tetragonal Pu2Pt2In (P4/mbm) / DFT-PBEsol (remark: not the ground state; without LO-TO splitting) / top zone-centre optical mode 137 cm^-1
cubic TaFe4Zn (F-43m) / HISS / DOS within ~0.4 eV of E_F 0.486 states/eV per atom / spin polarization near the Fermi level -38.99 % / highest spin magnetic moment among all atomic sites 2.781 μ_B
Sr2NiCu3As4 (P-4m2) / DFT-r2SCAN / average Bader charge of Sr 1.40 e / average Bader charge of Ni -0.02 e / average Bader charge of Cu 0.05 e / average Bader charge of As -0.73 e
monoclinic SrTa3O4 (C2/m) / DFT-r2SCAN / net magnetization 0.00 Bohr magnetons per atom
La2Ni4Ga3Al (P-4m2) / DFT-r2SCAN / Ga 4s electron count per atom (filled states) 1.2 / occupied Ga 4s band center relative to the Fermi level -6.70 eV / Ga 4p electron count per atom (filled states) 2.4 / occupied Ga 4p band center relative to the Fermi level -2.73 eV / Al 3p electron count per atom (filled states) 2.1 / occupied Al 3p band center relative to the Fermi level -3.02 eV
monoclinic Pt8Si2B (C2/m) / DFT-r2SCAN / density of states at the Fermi level 0.33 per eV per atom
cubic Tl2Mn2O7 (Fd-3m), at 300 K / r2SCAN+U / median mean free path of heat-carrying phonons 16 nm / median group velocity of heat-carrying phonons 2.8 km s⁻¹ / median relaxation time of heat-carrying phonons 6.9 ps
hexagonal NdPdZn (P-62m) / DFT-r2SCAN / L* (CIELAB colour) 79 / CIE a* -2 / CIELAB yellow-blue coordinate b* 7
orthorhombic Ta3W3Mo2 (Immm), +1.2% uniaxial strain along [001] / EAM (force field) / strain energy 2.151 meV atom⁻¹ / longitudinal stress in uniaxial tension (+) or compression (−) 3.494 GPa
monoclinic Ca3Pd2As4 (C2/m) / DFT-r2SCAN / ε′(633 nm) 14 / imaginary part of the dielectric constant at a wavelength of 633 nm 15
tetragonal Sr2CuIn8 (P4/mmm) / DFT-r2SCAN / atomic volume 26.0 Å³/atom
a-Hf0.75Lu0.25O1.875 / r2SCAN+rVV10 (remark: a learned potential made the glass; this method failed its lab check; its conductivities tend to be low) / k_AF (T = 300 K) 0.797 W/m-K / thermal diffusivity at 300 K 0.319 mm²/s
trigonal Ba3PuRe2N8 (P-3m1) / DFT-r2SCAN / net magnetization 0.00 Bohr magnetons per atom
triclinic C20H30N4O10 (P-1) / r2SCAN+rVV10 / calculated band-gap energy 3.67 eV
monoclinic Ga2TeSe2 (Cc) / r2SCAN+rVV10 / conduction-band effective mass 0.20 m_e
cubic NaCaHgSb (F-43m) / r2SCAN+rVV10 / distance to the convex hull 4 meV atom⁻¹ / E_coh 2.46 eV atom⁻¹ / calculated density 6.04 g/cm^3 / formation energy with SOC -0.740 eV atom⁻¹